First-principles data

## Bi$_{2}$MgSrBa (#36), temp. 300 K
r2SCAN+rVV10 results
lattice thermal conductivity along the a axis within a single 100 nm grain: 1.6 W/mK
lattice thermal conductivity along the b axis within a single 100 nm grain: 0.90 W/mK
lattice thermal conductivity κ$_{L}$ of an individual 100 nm crystallite along the c axis: 0.94 W/mK

## Ca3MoO6 (C2/m)
PET-OMAD-S (machine-learned potential) results
softest optical mode frequency at q = 0 (negative if unstable): -55.83 cm⁻¹

## NaHS (#11)
evGW0@r2SCAN results
calculated direct band gap: 6.030 eV

## Ag$_{16}$Ba$_{6}$N (#229)
r2SCAN results
mean Bader atomic volume of barium: 26.5 Å^3
mean Bader atomic volume of silver: 23.1 Å^3
mean Bader atomic volume of nitrogen: 20.0 Å^3

## AuPtO$_{4}$ (#14)
r2SCAN results
E$_{f}$: -0.26 eV atom⁻¹

## fcc Au(100) on a cubic Mg$_{3}$NF$_{3}$(100) substrate
r2SCAN+rVV10 results
remark: this method failed a lab check: work of separation
work of separation: 1.25 J/m^2

## rock-salt YN, +3% axial strain along [001] at fixed cross-section
r2SCAN results
remark: without LO-TO splitting
maximum zone-center phonon frequency (no LO-TO splitting): 214 cm⁻¹

## Al$_{2}$MnO$_{4}$ spinel
LDA results
volume per atom: 9.5 A^3/atom

## U$_{2}$O$_{2}$Cl$_{5}$ (#65)
r2SCAN+U results
electron mass parallel to the b-axis: 1.5 m_e
electron effective mass m$_{e}$* along the a direction: 3.7 m_e

## VKCs$_{2}$F$_{6}$ (#166)
r2SCAN+U and HSE06 results
high-frequency dielectric constant: 2.23
ε$_{0}$ − ε$_{∞}$: 4.58
real part of the refractive index: 1.49
double refraction: 0.003
sub-gap reflectivity R: 0.039
α$_{el}$: 12.8 Å³ per formula unit

## InZr (#123)
r2SCAN+rVV10 results
G-modulus: 57 GPa
Young's modulus (Y): 145 GPa

## IrCa$_{3}$O$_{6}$ (#14), (010) surface, outermost layer O, subsurface O, from the bulk band edges
HSE06 results
conduction band minimum below the vacuum level: 4.86 eV

## Fm-3m Pd(100) on Cm AlGa3N4(010) [wurtzite (11-20)]
r2SCAN+rVV10 results
remark: this method failed a lab check: work of separation
work of separation: 2.37 J/m^2

## Ti$_{6}$O$_{11}$ (#2)
HSE06 results
magnitude of the largest Ti magnetic moment within atomic spheres: 0.67 μB

## LiRuIn2 (Fm-3m)
r2SCAN results
rms atomic displacement of lithium per Cartesian direction at 0 K: 0.088 Å
rms atomic displacement of ruthenium per Cartesian direction at 0 K: 0.040 Å
rms atomic displacement of indium per Cartesian direction at 0 K: 0.038 Å

## AuTa$_{2}$Si (#123)
HSEsol results
softest optical mode frequency at q = 0 (negative if unstable): 96.20 cm⁻¹